Calculated properties

Compound & Symmetry & Method & Unit-cell volume [Å³] & Number of atoms in the cell \\
\hline
InAlGaN3 & Cc & PBEsol & 293.5 & 24 \\